First-principles data

Compound  Symmetry  Case  Method  Remark  Result
carbon disulfide  Pbcn  P = 6 GPa  EV93  -  hole effective mass (harmonic mean over directions) 0.706 mₑ
Kr  Im-3m  at 2 GPa  rVV10  doubtful  hole effective mass (harmonic mean over directions) 1.214 mₑ
In2SeS  P-6m2  -1% biaxial strain parallel to (0001)  rev-vdW-DF2  -  hole effective mass (harmonic mean over directions) 0.199 mₑ; E_strain 1.476 meV atom⁻¹; average of the two in-plane principal stresses (tension taken as positive) -0.828 GPa
Na2SnCl4F2  C2/m  -  r2SCAN meta-GGA  doubtful  hole effective mass (harmonic mean over directions) 2.127 mₑ
Al2SiSe  I-42d  -  MS2  -  hole effective mass (harmonic mean over directions) 0.616 mₑ
TlCuSe (thallium copper selenide)  P4/nmm  -  DFT-LDA  doubtful: it relaxed to a cell whose proportions differ from the given one's by over 8%  hole effective mass (harmonic mean over directions) 0.505 mₑ
Pb2GeBr6  R-3m  -  r2SCAN+rVV10  -  hole effective mass (harmonic mean over directions) 1.775 mₑ; isotropic shear modulus μ (Hill approximation) 8.04 GPa; E_Hill 20.80 GPa; elastic tensor component C11 34.33 GPa; elastic tensor component C12 12.05 GPa
Ba4SeSH4  Cmmm  -  vdW-DF3-opt2  -  hole effective mass (harmonic mean over directions) 1.685 mₑ; isotropic shear modulus μ (Hill approximation) 18.64 GPa; E_Hill 48.20 GPa; highest zone-center phonon frequency of the computed cell 912.6 1/cm; mixing energy relative to Ba2SeH2 and Ba2SH2 in the I4/mmm structure 3.709 meV atom⁻¹; ν_VRH 0.293
C8H18N2O4  C2/m  P = 1 GPa  optB86b-vdW  doubtful  hole effective mass (harmonic mean over directions) 3.876 mₑ
Ca2MgSe3 (calcium magnesium selenide)  Immm  -  r2SCAN meta-GGA  -  hole effective mass (harmonic mean over directions) 0.465 mₑ
Te4Bi3AsSe2  Cm  -  r2SCAN+D3(BJ)  -  hole effective mass (harmonic mean over directions) 0.347 mₑ
CdZn3S3Se  R3m  -  mBJ  -  hole effective mass (harmonic mean over directions) 0.580 mₑ
FrAg2CuTe2 (francium silver copper telluride)  C2/m  -  r2SCAN meta-GGA  -  hole effective mass (harmonic mean over directions) 0.553 mₑ
Ge4F4I3Br  Cm  -  r2SCAN+rVV10  -  hole effective mass (harmonic mean over directions) 1.885 mₑ; highest zone-center phonon frequency of the computed cell 504.3 1/cm
yttrium disilicate  Fd-3m  -  r2SCAN meta-GGA  -  hole effective mass (harmonic mean over directions) 1.489 mₑ
Pb5S2SeTe2  I4mm  -  r2SCAN meta-GGA  -  hole effective mass (harmonic mean over directions) 0.245 mₑ; median optical excitation energy 2.804 eV